{"compound": "PtH2Cl6", "space_group": "C2/c, monoclinic", "method": "r²SCAN+rVV10", "spin-orbit-corrected cohesive energy E_coh [eV/atom]": 2.62}
{"compound": "Y2MgPtO6", "space_group": "R3", "method": "r²SCAN", "spin-orbit-corrected cohesive energy E_coh [eV/atom]": 5.93}
{"compound": "AlIrMnHf", "space_group": "I-4m2, tetragonal", "method": "r²SCAN", "spin-orbit-corrected cohesive energy E_coh [eV/atom]": 5.53}
{"compound": "Pt2CuNa2O6", "space_group": "C2/m, monoclinic", "method": "r²SCAN", "spin-orbit-corrected cohesive energy E_coh [eV/atom]": 4.10}
{"compound": "PtK2O2", "space_group": "Cmc21, orthorhombic", "method": "r²SCAN", "spin-orbit-corrected cohesive energy E_coh [eV/atom]": 3.71}
{"compound": "PtS6Cl2", "space_group": "P-1, triclinic", "method": "r²SCAN+rVV10", "spin-orbit-corrected cohesive energy E_coh [eV/atom]": 3.16}